Calculated properties

KTiCl3 (P63/mmc) was studied in rev-vdW-DF2, where its volume of the unit cell equals 238.0 Å³ and its number of atoms in the cell equals 10.
Within HSE06, BeZnSi₂P₄ (I4̄2m, tetragonal) is found to have a volume of the unit cell of 283.0 Å³ and a number of formula units Z of 2.